Ca₃Ag₇Zn₄ [C2/m] | r2SCAN | resistivity–mean free path product along the worst axis 20.8 ×10⁻¹⁶ Ω m²
Ca₃Ag₄Zn₄ [C2/m] | r2SCAN | resistivity–mean free path product along the worst axis 18.2 ×10⁻¹⁶ Ω m²
Sc₃TiAl₄ [P4/mmm] | r2SCAN | resistivity–mean free path product along the worst axis 29.1 ×10⁻¹⁶ Ω m² | transport spin polarization P_t -9 %
ScCoBN [P4/nmm] | r2SCAN | resistivity–mean free path product along the worst axis 28.2 ×10⁻¹⁶ Ω m² | transport spin polarization P_t -2 %
PtAgAu2 [P4/mmm] | r2SCAN | resistivity–mean free path product along the worst axis 12.3 ×10⁻¹⁶ Ω m²
MgIr₃P₂ [C2/m] | r2SCAN | resistivity–mean free path product along the worst axis 67.0 ×10⁻¹⁶ Ω m²
Sr₂ScPt₄Ge₃ [P-4m2] | r2SCAN | resistivity–mean free path product along the worst axis 36.3 ×10⁻¹⁶ Ω m²
Ti9C4O2 [P-3c1] | r2SCAN | resistivity–mean free path product along the worst axis 19.9 ×10⁻¹⁶ Ω m² | transport spin polarization P_t -2 %
Ti₂Nb₅Mo₄ [C2/m] | r2SCAN | resistivity–mean free path product along the worst axis 10.3 ×10⁻¹⁶ Ω m²
CaLa₆In₅ [Immm] | r2SCAN | resistivity–mean free path product along the worst axis 42.6 ×10⁻¹⁶ Ω m²
Zr2VCo2 [Immm] | r2SCAN | resistivity–mean free path product along the worst axis 13.7 ×10⁻¹⁶ Ω m²
YMnS₃ [Pnma] | r2SCAN | resistivity–mean free path product along the worst axis 327 ×10⁻¹⁶ Ω m²
Ag₂InGa [R-3m] | r2SCAN | resistivity–mean free path product along the worst axis 11.5 ×10⁻¹⁶ Ω m²
SrMg3Cu [P21/m] | r2SCAN | resistivity–mean free path product along the worst axis 20.7 ×10⁻¹⁶ Ω m²
Ti₄TaFe₅ [P4/mmm] | r2SCAN | resistivity–mean free path product along the worst axis 21.6 ×10⁻¹⁶ Ω m²
Zr4CuInN2 [P-6m2] | r2SCAN | resistivity–mean free path product along the worst axis 43.2 ×10⁻¹⁶ Ω m²